Simulation summary

| crystal | symmetry | theory | result |
|---|---|---|---|
| Cu2ZnO4 | I41/amd | r²SCAN | lattice vibrational entropy at 50 K 9.1 J/(mol K); lattice vibrational entropy at 100 K 33.6 J/(mol K); lattice vibrational entropy at 200 K 86.8 J/(mol K); lattice vibrational entropy at 298 K 133.7 J/(mol K); lattice vibrational entropy at 600 K 236.6 J/(mol K); lattice vibrational entropy at 1000 K 321.3 J/(mol K) |
| Sr2IrPdAl4 | Amm2 | r²SCAN | E_hull 1 meV atom⁻¹; E_coh 4.34 eV atom⁻¹; DOS at the Fermi level 0.45 per eV per atom; γ_band 8.56 mJ/(mol K²); crystallographic density D_x 5.40 g/cc; E_form (SOC) -0.686 eV atom⁻¹ |